We ran PBEsol+DMFT on Al<sub>8</sub>Ag<sub>2</sub>RhTi in P422, tetragonal and found that its electronic heat capacity coefficient γ is 14.84 mJ/(mol K²).